Computed values

DFT (PBEsol) run on tetragonal Hf2CrNi (P4/mmm) finished: volume of the conventional unit cell (4 atoms) = 62.58 Å³
r²SCAN+rVV10 run on beta-Y2Si2O7 (C2/m) finished: unit cell volume = 284.7 Å³, number of formula units Z = 2, volume per atom = 12.94 Å³
DFT (PBEsol) run on hexagonal ZrAs (P63mc) finished: volume of the conventional unit cell = 103.7 Å³, number of atoms in the cell = 4
r2SCAN meta-GGA run on hexagonal Zn3N2 (P63/mmc) finished: unit cell volume = 117.0 Å³, number of formula units Z = 2
DFT (PBE) run on hexagonal EuPt2In (P63/mmc) finished: volume of the conventional unit cell (8 atoms) = 173.2 Å³
DFT (PBEsol) run on monoclinic BaSrAu2Sn (Cm) finished: volume of the conventional unit cell (Z = 6) = 840.5 Å³, volume per atom = 28.02 Å³
MACE-MPA-0 (machine-learned potential) run on Pb2SnS2Se (Imm2) finished: cell volume V = 331.7 Å³, number of formula units Z = 2, volume per atom = 27.64 Å³
r²SCAN+rVV10 run on triclinic C9H12ClN3O3Zn (P-1) finished: unit cell volume (Z = 2) = 577.1 Å³, volume per atom = 9.950 Å³
r²SCAN+U run on tetragonal WBO4 (I41/a) finished: conventional cell volume (Z = 4) = 190.6 Å³
r2SCAN meta-GGA run on orthorhombic ZrTaNi2 (Amm2) finished: volume of the unit cell (8 atoms) = 123.0 Å³, volume per atom = 15.38 Å³
SCAN run on tetragonal SnSi5 (I-4m2) finished: unit cell volume = 265.9 Å³, number of formula units Z = 2
GAM run on tetragonal Mo4CoSi (I422) finished: unit cell volume = 169.0 Å³, number of formula units Z = 2
HSE06 hybrid DFT run on BaBi2Sc2O7 (R32) finished: unit cell volume (hexagonal axes, Z = 3) = 738.9 Å³
DFT (PBE) run on tetragonal LaCo2As2 (P4/nmm) finished: conventional cell volume (Z = 2) = 168.6 Å³
SG4 run on trigonal NbHf5C6 (P-3m1) finished: volume of the unit cell = 143.6 Å³, number of atoms in the cell = 12, volume per atom = 11.97 Å³
r2SCAN meta-GGA run on monoclinic HfNbCoSi2 (C2/m) finished: cell volume = 294.1 Å³, number of formula units Z = 4, volume per atom = 14.71 Å³
r2SCAN meta-GGA run on YAl4N5 (Pca21) finished: volume of the conventional unit cell = 916.0 Å³, number of formula units Z = 8
r2SCAN meta-GGA run on Mg4PbP2As2 (P4/mmm) finished: cell volume = 221.2 Å³, number of formula units Z = 1
rev-vdW-DF2 run on HfZr2Se6 (P-31c) finished: cell volume V = 450.8 Å³, number of formula units Z = 2
DFT (PBE) run on antiperovskite Ti3InC finished: volume of the conventional unit cell (Z = 1) = 76.49 Å³
PET-MAD-S 1.6 (machine-learned potential) run on cubic Nb6SnPb (Pm-3) finished: cell volume (8 atoms) = 151.9 Å³, volume per atom = 18.99 Å³
r2SCAN meta-GGA run on orthorhombic Ag7Zn2GaSn2 (Cmmm) finished: volume of the unit cell (24 atoms) = 443.5 Å³, volume per atom = 18.48 Å³
PET-MAD-S 1.6+D3(BJ) (machine-learned potential) run on Janus SnSSe (P3m1) finished: volume of the unit cell (Z = 1) = 73.16 Å³
r2SCAN meta-GGA run on tetragonal TiPtAl5 (P4/mmm) finished: unit-cell volume = 114.0 Å³, number of formula units Z = 1, volume per atom = 16.29 Å³